DFT results

When Co2TaSi2 (I4/mmm) is calculated with r2SCAN+rVV10, the volume is 12.4 Å³ per atom.